{"compound": "Sc3ON2", "space_group": "Immm", "method": "r²SCAN", "incompressibility [GPa]": 206}
{"compound": "SnO2", "system": "interstitial Ar diffusion, rutile, neutral charge state", "method": "HSE", "remark": "this method missed its lab check", "migration energy E_m parallel to [0 0 1] [eV]": 0.21}
{"compound": "MgPTe3", "space_group": "C2/m", "system": "at a temperature of 600 K", "method": "r2SCAN+rVV10", "phonon thermal conductivity in the a direction inside one 100 nm grain [W/m·K]": 1.2, "b-axis κ_ph within one 100 nm crystallite [W/m·K]": 1.1, "intragrain lattice thermal conductivity along c for a grain size of 100 nm [W/m·K]": 0.33}
{"compound": "Sc4OsGa3", "space_group": "P4/mmm", "method": "r²SCAN", "mean imaginary part of the interband dielectric function from 800 to 2500 nm": 16}
{"compound": "La2RhAgC", "space_group": "P4/mmm", "method": "r²SCAN", "imaginary part of the interband dielectric function at 3 eV": 6.2, "imaginary part of the interband dielectric function at 5 eV": 6.0}
{"compound": "Al11O15N", "space_group": "P1", "method": "r²SCAN", "thermal-expansion term (dE_g/dT)_TE at 300 K [meV/K]": -0.18, "ΔE_g from zero-point lattice expansion [meV]": -96, "thermal expansion (TE) correction to the static-lattice bandgap at 300 K [meV]": -120}
{"compound": "tetragonal ZrO2", "system": "Rh-for-Zr substitution, at the allowed chemical potentials that minimize its formation energy", "method": "r2SCAN with HSE06 band edges", "remark": "further charges may be stable", "E_f(q = +1, E_F = E_VBM) [eV]": 0.21, "E_f(q = 0, E_F = E_VBM) [eV]": 1.93, "E_f(q = -1, E_F = E_VBM) [eV]": 4.67, "E_f(q = -2, E_F = E_VBM) [eV]": 8.76, "E_f(q = -3, E_F = E_VBM) [eV]": 12.11}
{"compound": "Pu2BrCl4", "space_group": "R-3m", "method": "r2SCAN+U", "visible transmittance T_vis at a film thickness of 10 nm [%]": 94, "bandwidth of hyperbolic dispersion [eV]": 0.09, "mean imaginary part of the interband dielectric function from 800 to 2500 nm": 0.09}